{"compound": "Cs3Ce2ThS6", "space_group": "C2/m, monoclinic", "method": "r2SCAN+rVV10", "volume [Å³/atom]": 31.0}
{"compound": "C28H14I2N4S12", "space_group": "P-1", "method": "r2SCAN+rVV10", "volume [Å³/atom]": 13.7}